Calculated properties

PBE run on trigonal V5Mn5Si6 in P31m, No. 157 (remark: not the ground state) finished: magnetic moment = 6.95 μB per formula unit
r2SCAN run on Zr7TiV16O56 in R-3 finished: net magnetic moment = 0.00 μB per formula unit
r2SCAN run on MnTi2S4 in R3m finished: magnetic moment = 0.00 μB per formula unit
r2SCAN run on monoclinic Zn4GaAlAs2Se4 in C2, No. 5 finished: net magnetic moment = 0.00 μB/formula unit